First-principles data

Q: What does DFT (r2SCAN) give for Fe2Pr2Si2C (C2/m, monoclinic) (remark: With all its spins parallel, the crystal lies 77 meV per spin above this order in r2SCAN, which is far less than in the model. So its spins don't follow the model, and none of these values can be relied on)?
A: The Curie-Weiss temperature ΘCW (4f moments not included) is -909 K.